At the r²SCAN+U level, Mn5F6 [P-31m] shows a net moment per formula unit of 5.00 μB.
According to r²SCAN+rVV10, β-Mg3As2 [P-3m1] has a net moment of 0.00 μB/formula unit.
According to r²SCAN, Pb3Sn7O20 [Cmmm, #65] has a net magnetic moment of 0.00 μB/formula unit.
According to HSE06, Ga4SiSe4 [I-4, #82] has a net magnetic moment of 0.00 μB/formula unit.
According to PBEsol, Mn2PtNi [Cmmm] (remark: another spin order may be lower) has a total spin moment per formula unit of 8.47 μB.
According to HSE12s, HfMnPt2 [I4/mmm, #139] (remark: other calculations of this phase find no net moment) has a total magnetic moment of 4.81 μB per formula unit.
At the r²SCAN+rVV10 level, Nb2Co3Zn2 [R-3m, #166] (remark: another spin order may be lower) shows a net magnetic moment of 1.12 μB per formula unit.
According to r²SCAN, Sr2ZrO4 [Cmce, #64] has a total magnetic moment of 0.00 μB/formula unit.
At the r²SCAN level, Zn3BeO4 [Pmn21, #31] shows a total magnetization of 0.00 μB per formula unit.
According to r²SCAN, SrCa3Cu4N4 [P-4m2, #115] has a total spin moment of 0.00 μB/formula unit.
According to PBE, Li10Ca3Fe2 [P63/mmc, #194] (remark: another spin order may be lower) has a total spin moment of 5.07 μB/formula unit.
According to r²SCAN, Fe6CoSi [R3m, #160] has a magnetic moment per formula unit of 16.6 μB.
According to r²SCAN, BaHfTe2 [R-3, #148] has a total magnetic moment of 0.33 μB per formula unit.
According to PBEsol, B2 NiMn has a magnetic moment of 4.31 μB/formula unit.
According to r²SCAN, C14 CeOs2 has a total magnetization of 0.00 μB per formula unit.
According to PBEsol, Ti2Fe2Rh2ZnAl [P-4m2] has a total magnetic moment of 0.28 μB/formula unit.
At the r²SCAN+rVV10 level, K3Cd2Bi3 [Cmcm, #63] shows a total magnetic moment of 0.00 μB/formula unit.
According to LDA, ZrMnRh2 [P4/mmm, #123] has a magnetic moment per formula unit of 0.00 μB.
At the r²SCAN level, Er3Re2Si3 [P63/mcm, #193] (remark: 4f moments left out) shows a magnetic moment of 0.00 μB per formula unit.
At the r²SCAN+rVV10 level, BeGa2GeN4 [Pmn21, #31] shows a total magnetic moment of 0.00 μB per formula unit.
At the PBEsol level, W3Ge2 [I4/mmm] shows a net magnetic moment of 0.00 μB/formula unit.
According to r²SCAN+U, Ba3Ni2OsO9 [R3m] has a magnetic moment per formula unit of 4.00 μB.
At the r²SCAN+rVV10 level, Cs2TlBiCl6 [Fm-3m, #225] shows a M_tot per f.u. of 0.00 μ_B.
At the r²SCAN+rVV10 level, Na2Mn2VTe6 [C2/m, #12] shows a magnetic moment of 9.06 μB per formula unit.
According to r²SCAN, NiSn [P63/mmc, #194] has a net magnetic moment of 0.00 μB/formula unit.
At the HSE06 level, Fe2Ga2S5 [P-3m1, #164] (remark: not the ground state) shows a magnetic moment per formula unit of 8.00 μB.
At the r²SCAN+rVV10 level, LiGaSiAs2Te [Cc, #9] shows a total spin moment of 0.00 μB/formula unit.
At the r²SCAN level, SrIr2Si2 [I4/mmm, #139] shows a total magnetic moment per formula unit of 0.00 μB.
According to r²SCAN, NiRuSe4 [P21/c, #14] has a magnetic moment per formula unit of 0.00 μB.
According to r²SCAN, NdCo2B2 [I4/mmm, #139] (remark: 4f moments left out) has a magnetic moment of 0.00 μB per formula unit.
According to TM, CrPt5 [P4/mmm] (remark: another spin order may be lower) has a magnetic moment per formula unit of 0.96 μB.
At the rev-vdW-DF2 level, SnClF [P21/m, #11] shows a total magnetization of 0.00 μB per formula unit.